Q: What does r²SCAN with HSE06 band edges give for a N dopant on an O site (N_O) in delafossite AgScO2 (μ_i fixed by the host's decomposition phases)?
A: The formation energy in the +1 charge state with the Fermi level at the valence band maximum is 4.85 eV, the formation energy in the 0 charge state with the Fermi level at the valence band maximum is 5.39 eV and the formation energy in the -1 charge state with the Fermi level at the valence band maximum is 6.54 eV.

Task: estimate the r2SCAN result for BaSb2O6 (P-31m).
Answer: ε_s 9

Task: estimate the r2SCAN result for Nb6MnFe (I4/mmm).
Answer: DOS at the Fermi level 0.90 per eV per atom

Task: estimate the r²SCAN+rVV10 with HSE06 band edges result for P63/mmc Pm(0001) on Fm-3m PbSe(100) (remark: this method failed a lab check: a barrier's change between two metals on one substrate; 4f levels left out).
Answer: p-type Schottky barrier height 0.373 eV

Task: estimate the r2SCAN result for V12PdGe3 (Pmmm).
Answer: logarithmic volume derivative of the magnetic moment 25.7 and bulk modulus 174 GPa

Q: What does r²SCAN+U give for MgSi(BO3)2 (R-3)?
A: The atomic volume is 8 Å^3/atom.

Task: estimate the HSE06 result for Co4Au (I4/m) (magnetic ordering: ferromagnetic).
Answer: density of states within about 0.4 eV of the Fermi energy 0.457 states/eV per atom, spin polarisation of the electronic states near the Fermi level -56.27 % and maximum local spin moment 2.085 μB

Task: estimate the r²SCAN+U result for VSbO2Br (P21/m).
Answer: distance between the nearest antimony and oxygen atoms 2.03 Å, distance between the nearest vanadium and oxygen atoms 2.13 Å and distance between the nearest vanadium and bromine atoms 2.71 Å

Q: What does MACE-MPA-0+D3(BJ) (machine-learned potential) give for Cl substituting for Se in Li3TaSSe3 (R3m) (1 in 12)?
A: The ΔE_sub is -0.8 eV.

Task: estimate the PBEsol result for La3Ge (Pm-3m).
Answer: density of states within about 0.2 eV of the Fermi energy 1.222 states/eV per atom, Hill-averaged shear modulus G_H 27.94 GPa, E_Hill 70.98 GPa, C11 78.38 GPa, C12 37.99 GPa and C44 34.74 GPa

Task: estimate the PBEsol result for CsKBr2 (R-3m).
Answer: calculated bandgap energy 4.3 eV

Q: What does HSE06 give for VMoF6 (R-3) (+2.25% strain along the [11-20] axis, no transverse cell relaxation)?
A: The maximum local spin moment is 1.997 μB, the energy relative to the unstrained structure is 1.255 meV/atom and the applied uniaxial stress (σ > 0 for tension) is 1.292 GPa.